Simulation summary

Compound & Symmetry & Case & Theory & Remark & Result \\
\hline
rutile VO2 & P42/mnm & +1.5% biaxial strain in the (110) plane & SevenNet-0 (machine-learned potential) & - & energy relative to the unstrained cell 6.706 meV/atom; mean in-plane stress, positive in tension 5.550 GPa \\
rhodium(III) fluoride & R$\bar{3}$c & - & r²SCAN & without LO-TO splitting & highest zone-center phonon 565 cm-1 \\
ZnCd$_2$ & Fm$\bar{3}$m & - & optB88-vdW & - & volume 22 Å³/atom \\
K2MgPt2O6 & C2/m & - & r²SCAN & - & calculated band gap 2.4 eV \\
hcp Ru & P63/mmc & Ru migration by the vacancy mechanism, path: the easiest & r²SCAN on a learned potential's paths & - & migration barrier 2.36 eV \\
CaAl$_2$P$_2$ & P6$_3$/mmc & at 300 K & r²SCAN & - & lattice thermal conductivity 16 W/(m K); isotopically pure lattice thermal conductivity 17 W/(m K); lattice thermal conductivity in 100 nm grains 10 W/(m K); lattice thermal diffusivity 9.6 mm²/s; isochoric heat capacity 1.69 MJ/(m³ K); heat capacity weighted anharmonic linewidth percent of frequency 0.65 \\
SrRh$_2$B$_2$ & Fddd & - & r²SCAN & - & mean interband ε2 from 800 to 2500 nm 24 \\
stannic sulfide & R$\bar{3}$m & +0.5% biaxial strain in the (10-10) plane & rev-vdW-DF2 & doubtful & hole mass (harmonic mean over directions) 1.027 m_e \\
monoclinic digallium trisulfide & Cc & Ga-site vacancy, site 4a at 0.16 0.4 0.49, in the growth that favours it most & r²SCAN with HSE06 band edges & further charges may be stable & formation energy with Fermi level at valence band top (charge -3) 5.84 eV \\
BaSr$_2$GaO$_4$F & I4/mcm & holes in the valence band & r²SCAN with spin–orbit coupling & - & highest power factor over relaxation time (300 K) 15 ×10¹⁰ W/(m K² s); highest power factor over relaxation time (600 K) 20 ×10¹⁰ W/(m K² s); highest power factor over relaxation time (900 K) 21 ×10¹⁰ W/(m K² s) \\
amorphous ZrO2 & - & Cd on Zr's site, mean over sites & r²SCAN & the same calculation in HSE06 failed its lab check; a learned potential made the glass & transition level above valence band (-1/-2) 0.55 eV; transition level above valence band (0/-2) 0.81 eV \\
AgCu$_2$ThCl$_8$ & P$\bar{1}$ & - & r²SCAN+rVV10 & - & formation energy -1.4 eV/atom \\